First-principles data

Crystal; Symmetry; Case; Theory; Result
Rb2CoS2; No. 72; temperature: 300 K; r2SCAN+rVV10; "median speed of heat-carrying phonons along the lowest-κ direction 1.3 km s⁻¹; median lifetime of phonons carrying heat along the worst-conducting direction 8.2 ps"
NdMnSbO; No. 129; temperature: 600 K; DFT (r2SCAN); "median phonon group velocity (heat-carrying modes, κ_max direction) 1.5 km s⁻¹; median heat-carrier lifetime in the most thermally conductive direction 4.8 ps"
CaAlSiH; No. 156; temperature: 600 K; DFT (r2SCAN); median group velocity of heat-carrying phonons 3.2 km s⁻¹
Ba3P3N7; P2/c; at 600 K; DFT (r2SCAN); "median speed of heat-carrying phonons along the lowest-κ direction 1.9 km s⁻¹; median lifetime of phonons carrying heat along the worst-conducting direction 15 ps"